Ga2Nb3S6 [R32, No. 155]
functional: r2SCAN+rVV10
cell volume V (hexagonal axes): 677.2 Å³
number of atoms in the cell: 33
volume per atom: 20.52 Å³

CaAu2Si [R-3m, No. 166]
functional: r2SCAN+SOC
cell volume V (hexagonal axes): 250.7 Å³
number of formula units Z: 3

Mg4MnTe5 [I-4, No. 82]
functional: r2SCAN+rVV10
cell volume V: 659.2 Å³
number of formula units Z: 2
volume per atom: 32.96 Å³

V6Mn5Ni [Immm, No. 71]
functional: r²SCAN
cell volume V (Z = 2): 312.2 Å³

Ba2CuGa7 [P4mm, No. 99]
functional: r²SCAN
cell volume V (10 atoms): 217.8 Å³

Mg2LiAlTe4 [I-42m, No. 121]
functional: PBEsol
cell volume V (Z = 2): 504.6 Å³

ordered Mg0.5Zn0.5O [P3m1, No. 156]
functional: MACE-MPA-0 (machine-learned potential)
cell volume V (8 atoms): 98.39 Å³
volume per atom: 12.30 Å³

CuVO3 [Pnma]
functional: r²SCAN
cell volume V: 252.8 Å³
number of formula units Z: 4

ZnRh2O4 [Fd-3m]
functional: revPBE
cell volume V (Z = 8): 654.8 Å³

Hf2Sn [P63/mmc]
functional: WC
cell volume V (6 atoms): 126.0 Å³

CsSnSb [C2/m, No. 12]
functional: PBEsol
cell volume V (Z = 4): 473.9 Å³

NaHoO2 [R-3m, No. 166]
functional: SevenNet-0 (machine-learned potential)
cell volume V (hexagonal axes): 168.7 Å³
number of formula units Z: 3

CaAuAs [P63mc, No. 186]
functional: mBEEF
remark: doubtful
cell volume V: 135.1 Å³
number of formula units Z: 2

Sr2Bi2O2S3 [C2/m, No. 12]
functional: MACE-MPA-0 (machine-learned potential)
cell volume V (18 atoms): 424.3 Å³

InAl2BP4 [P3m1, No. 156]
functional: r²SCAN
cell volume V: 156.4 Å³
number of atoms in the cell: 8
volume per atom: 19.55 Å³

CoPt2Si6 [P-3m1, No. 164]
functional: PBE
cell volume V (Z = 1): 136.0 Å³
volume per atom: 15.12 Å³

Zr2NbMo5 [C2/m]
functional: r²SCAN
cell volume V: 274.5 Å³
number of formula units Z: 2
volume per atom: 17.15 Å³

barium trisulfide [P-421m, No. 113]
functional: r2SCAN+rVV10
cell volume V: 196.8 Å³
number of atoms in the cell: 8
volume per atom: 24.60 Å³

HfTa2WC4 [R3m, No. 160]
functional: LDA
cell volume V (hexagonal axes, Z = 3): 259.8 Å³
volume per atom: 10.82 Å³

FeGa2Se2S2 [C2, No. 5]
functional: r²SCAN
cell volume V: 319.1 Å³
number of formula units Z: 2
volume per atom: 22.79 Å³

rutile titania [P42/mnm, No. 136]
functional: rigid-ion Morse (force field)
cell volume V (6 atoms): 62.80 Å³
volume per atom: 10.47 Å³

BaCu2P2 [I4/mmm, No. 139]
functional: PBEsol
cell volume V (Z = 2): 184.1 Å³
volume per atom: 18.41 Å³

LiBi [P4/mmm, No. 123]
functional: r²SCAN
cell volume V: 47.28 Å³
number of formula units Z: 1
volume per atom: 23.64 Å³

BaGe2O5 [P-1]
functional: rigid-ion Morse (force field)
cell volume V (Z = 2): 199.5 Å³
volume per atom: 12.47 Å³